Compound, Symmetry, Theory, Top of the phonon spectrum by PBEsol [cm⁻¹], "Most imaginary phonon (negative, or 0 if there is none) by PBEsol [cm⁻¹]", Lowest optical phonon at Γ (negative if imaginary) by PBEsol [cm⁻¹]
Gd2MgFeO6, R-3, "PBEsol, harmonic", 713, 0, 68